Simulation summary

crystal  space group  case  theory  remark  result
pseudocubic Si3P4  P-43m  ε_biax = +1.5% in the (110) plane  DFT-r2SCAN  -  volume 19 Å³ per atom
orthorhombic Gd1 O16 V4 Yb3  C222  -  DFT-r2SCAN  -  total magnetic moment per atom 0.4 μB per atom
cubic Co1 F6 Rb2  Fm-3m  -3.6% uniaxial strain parallel to [001]  DFT-PBEsol  doubtful  energy relative to the unstrained structure 1.263 meV per atom; σ (uniaxial, tension positive) -0.719 GPa
monoclinic As3 C3 Hf4 Ta2  C2/c  -  DFT-r2SCAN  -  Hf 5d orbital occupancy per atom 3.0; Ta 5d orbital occupancy per atom 3.8; mean energy of the filled tantalum 5d states measured from the Fermi level -3.33 eV; C 2p orbital occupancy per atom 3.3; mean energy of the filled carbon 2p states measured from the Fermi level -3.90 eV; As 4s orbital occupancy per atom 1.5
orthorhombic C4 Cu1 N4 Ni1  Cmcm  -  r2SCAN+rVV10  -  highest phonon frequency ω_max 2267 1/cm; mean phonon frequency 564 1/cm; Debye temperature ΘD based on the mean phonon frequency ⟨ω⟩ 1081 K; maximum phonon gap 1595 1/cm; zero-point energy (ZPE) 104.8 meV per atom; constant-volume specific heat (Cv, 298 K) 0.773 J/g·K
MnFe2Ni3  P2/m  -  PBEsol+DMFT  -  maximum dynamically screened moment of a d shell in the paramagnetic state 2.874 μB; largest instantaneous d-shell magnetic moment 3.213 μB
Ag2Pd(NO2)4  P21/c  -  DFT-r2SCAN  -  mean Ag Bader volume 19.5 Å³; mean Pd Bader volume 17.1 Å³; mean N Bader volume 7.5 Å³; mean O Bader volume 14.0 Å³
rhombohedral Cl1 Nb1 Se1  R3m  -  r2SCAN+rVV10 shifted to the HSE06 gap  -  calculated energy difference ΔE (absorption onset minus band gap) 0.48 eV; photon energy hν at the 10 per micron onset of direct absorption 2.25 eV; direct contribution to the absorption coefficient at 589 nm 5.1 per μm; ideal solar cell efficiency η (thickness L = 0.5 μm, direct absorption) 16.5 %
monoclinic Ac2 Ca1 Ir1 O6  P2_1/c  -  DFT-r2SCAN  -  volume 14 Å³ per atom
HfV2O6  C2/m  -  Boltzmann equation in the hybrid HSE06  without scattering by spins  ratio of maximum to minimum directional lattice thermal conductivity at 300 K from the Boltzmann transport equation with HSE06 1.72; smallest eigenvalue of κ_lat (HSE06, phonon BTE, T = 300 K) 5.90 W m-1 K-1; average lattice thermal conductivity at 300 K (HSE06) 8.01 W m-1 K-1
orthorhombic Au1 Ba1 Ca1 Te3  Cmcm  -  r2SCAN+rVV10  -  NN Au–Te separation 2.75 angstrom; NN Ca–Te separation 3.10 angstrom; NN Ba–Te separation 3.49 angstrom
(111) cubic Pd1 Zn3 surface  Pm-3m  8.8 Å slab  DFT-r2SCAN  -  E_surf 1.0 J/m2
chalcopyrite ZnSnAs2  I-42d  (100) surface  r2SCAN+rVV10  -  E_surf 0.8 J/m2
cubic H8 Rh3  Pm-3m  -  DFT-r2SCAN  -  volume 7 Å³ per atom
(11-2) monoclinic Cs1 O3 Sb1 surface  C2/m  -  DFT-r2SCAN  -  E_surf 0.4 J/m2
Ca3GeSe4  Pmm2  -  r2SCAN and r2SCAN+rVV10  signs depend on the cell's orientation  electronic contribution to the electro-optic coefficient r51 12.2 pm/V; electronic contribution to the electro-optic coefficient r33 4.19 pm/V; electronic contribution to the electro-optic coefficient r13 10.1 pm/V; electronic contribution to the electro-optic coefficient r42 0.60 pm/V; electronic contribution to the electro-optic coefficient r23 0.67 pm/V
tetragonal Co1 In1 Pt6  P4/mmm  -  DFT-r2SCAN  -  d(log moment)/d(log volume) 0.60; bulk modulus 228 GPa
tetragonal Al1 Co1 V2  I4/mmm  -  DFT-r2SCAN  -  ε1 at 633 nm 10; optical dielectric constant (imaginary part, 633 nm) 31
orthorhombic Hf2 Se1 Zr1  Cmcm  -  DFT-HSE06  -  ΔEf -0.7 eV/atom
orthorhombic Bi1 Ga4 P1 Sb2  Pmm2  -  DFT-r2SCAN  -  density of states within about 0.2 eV of the Fermi energy 0.020 states/eV per atom
SiC  -  Sb migration by the vacancy mechanism, 3C, on Si's site, paired with a vacancy of Si, charge +1, unpaired electrons: 2  RPA+ on HSE06's orbitals  The program warned of lost_moment; this method missed its lab check  migration barrier in all three dimensions 6.39 eV
Cs2ZnSnTe4  I-42m  -  DFT-HSE06  -  total magnetic moment per atom 0.0 μB per atom
orthorhombic Pd1 Y1 Zn1  Cmcm  -  DFT-r2SCAN  -  EFG Vzz (Y) -2.52 ×10²¹ V/m²; (Vxx − Vyy)/Vzz at the Y site 0.83; EFG Vzz (Pd) 5.43 ×10²¹ V/m²; (Vxx − Vyy)/Vzz at the Pd site 0.48; Pd quadrupolar coupling magnitude 86.7 MHz; position of the highest-frequency peak in the palladium NQR spectrum 25.0 MHz
CrAlF6  Fm-3m  on the lattice of MoAlF6  DFT-PBEsol  -  conduction-band effective mass 1.32 mₑ
K2Ca(CO3)2  R-3m  -  DFT-r2SCAN  -  mean net atomic charge of K from Bader analysis 0.87 e; mean net atomic charge of Ca from Bader analysis 1.65 e; mean net atomic charge of C from Bader analysis 2.36 e; mean net atomic charge of O from Bader analysis -1.35 e
amorphous HfO2 covered by crystalline AuNb, with 2 O/nm² at the interface  -  -  r2SCAN with HSE06 band edges  a learned potential made the glass; doubtful  barrier height ΦBp 3.824 eV
RhAuCd4  P4/mmm  -  DFT-r2SCAN  -  volumetric mass density 9.408 g/cm3; average distance from each atom to its closest neighbor 2.740 angstrom; a-axis length 4.447 angstrom; unit cell dimension c 6.690 angstrom; average distance from Cd to its 10 nearest neighbors 3.040 angstrom
tetragonal Co1 Mn1 P2 Sr1  I-4m2  -  DFT-PBEsol  -  softest optical mode frequency at q = 0 (negative if unstable) 124.5 1/cm
monoclinic Fe2 O4 Sr1  P2_1  temperature: 300  Boltzmann equation in the hybrid HSE06  -  mode-averaged phonon linewidth normalized by frequency at 300 K with the HSE06 hybrid functional 3.5 %; fractional contribution of the wave-like channel to κph at T = 300 K (BTE, HSE06 force constants) 27.71 %
Ga2SiTe  I-42d  -  DFT-PBEsol  -  elastic constant C13 40.25 GPa; elastic constant C33 88.97 GPa; elastic constant C44 40.55 GPa; ν (Hill average) 0.258; longitudinal wave speed cL in a polycrystal 4.540 km/s; polycrystalline shear wave velocity 2.594 km/s
ScZrIrCu  F-43m  -  DFT-r2SCAN  -  interband imaginary permittivity ε″ at 0.5 eV 57; interband imaginary permittivity ε″ at 0.75 eV 47; interband imaginary permittivity ε″ at 1 eV 38; interband imaginary permittivity ε″ at 1.25 eV 23; interband imaginary permittivity ε″ at 1.5 eV 16; interband imaginary permittivity ε″ at 2 eV 11
tetragonal Ag1 K1 O1  I4/mmm  carbon at the oxygen position (CO), Δμ at the growth limit of lowest defect ΔHf  r2SCAN with HSE06 band edges  -  defect formation energy at mid-gap 8.40 eV